{"formula": "GaGeHf2", "sg": "P21/m", "xc": "r²SCAN", "elastic modulus c44 [GPa]": 139, "elastic modulus c55 [GPa]": 76.9, "elastic modulus c66 [GPa]": 64.9, "elastic modulus c15 [GPa]": -26.1, "elastic modulus c25 [GPa]": 15.7, "elastic modulus c35 [GPa]": -7.1}
{"formula": "MgWB4", "sg": "P6/mmm", "xc": "r²SCAN", "elastic modulus c11 [GPa]": 630, "elastic modulus c12 [GPa]": 85.2, "elastic modulus c13 [GPa]": 55.9, "elastic modulus c33 [GPa]": 398, "elastic modulus c44 [GPa]": 139}
{"formula": "Ga2IrRhSr", "sg": "P4/nmm", "xc": "r²SCAN", "elastic modulus c11 [GPa]": 169, "elastic modulus c12 [GPa]": 77.0, "elastic modulus c13 [GPa]": 98.7, "elastic modulus c33 [GPa]": 160, "elastic modulus c44 [GPa]": 39.2, "elastic modulus c66 [GPa]": 39.5}
{"formula": "Sc6Ge2SeS3", "sg": "C2/m", "xc": "r²SCAN", "elastic modulus c11 [GPa]": 196, "elastic modulus c12 [GPa]": 37.8, "elastic modulus c13 [GPa]": 36.0, "elastic modulus c22 [GPa]": 163, "elastic modulus c23 [GPa]": 68.8, "elastic modulus c33 [GPa]": 165}
{"formula": "Fe2ScV", "sg": "P4/mmm", "xc": "r²SCAN", "elastic modulus c11 [GPa]": 178, "elastic modulus c12 [GPa]": 56.6, "elastic modulus c13 [GPa]": 59.7, "elastic modulus c33 [GPa]": 154, "elastic modulus c44 [GPa]": 54.0, "elastic modulus c66 [GPa]": 61.5}
{"formula": "Ga4O8V", "sg": "C2/m", "xc": "r²SCAN+U", "elastic modulus c11 [GPa]": 217, "elastic modulus c12 [GPa]": 142, "elastic modulus c13 [GPa]": 118, "elastic modulus c22 [GPa]": 383, "elastic modulus c23 [GPa]": 105, "elastic modulus c33 [GPa]": 325}
{"formula": "S2Se2Sn3", "sg": "C2/m", "xc": "r²SCAN+rVV10", "elastic modulus c46 [GPa]": -3.8}
{"formula": "C3H5N5O6", "sg": "P-1", "xc": "r²SCAN+rVV10", "elastic modulus c44 [GPa]": 11.9, "elastic modulus c55 [GPa]": 13.5, "elastic modulus c66 [GPa]": 11.3, "elastic modulus c14 [GPa]": 2.7, "elastic modulus c15 [GPa]": -10.4, "elastic modulus c16 [GPa]": -6.3}
{"formula": "Zr4InC2S", "sg": "P-6m2", "xc": "r²SCAN", "elastic modulus c11 [GPa]": 288, "elastic modulus c12 [GPa]": 72.9, "elastic modulus c13 [GPa]": 76.8, "elastic modulus c33 [GPa]": 267, "elastic modulus c44 [GPa]": 100}
{"formula": "Hf4ScTi", "sg": "C2", "xc": "r²SCAN", "elastic modulus c44 [GPa]": 59.0, "elastic modulus c55 [GPa]": 59.7, "elastic modulus c66 [GPa]": 57.5, "elastic modulus c15 [GPa]": -0.3, "elastic modulus c25 [GPa]": -1.0, "elastic modulus c35 [GPa]": -0.6}
{"formula": "GdGeZn", "sg": "P63/mmc", "xc": "r²SCAN", "elastic modulus c11 [GPa]": 180, "elastic modulus c12 [GPa]": 47.5, "elastic modulus c13 [GPa]": 51.1, "elastic modulus c33 [GPa]": 107, "elastic modulus c44 [GPa]": 70.0}
{"formula": "YAlO3", "sg": "Cmcm", "xc": "r²SCAN", "elastic modulus c44 [GPa]": 111, "elastic modulus c55 [GPa]": 89.8, "elastic modulus c66 [GPa]": 52.1}